Simulation summary

With HSE06, we obtain for ZrAuGa intermetallic [P-6m2, hexagonal] a unit-cell volume of 110.8 Å³, a number of atoms in the cell of 6 and a volume per atom of 18.46 Å³.
Calculations on Ta [Fd-3m] with MACE-MPA-0 (machine-learned potential) yield a unit-cell volume (24 atoms) of 453.7 Å³.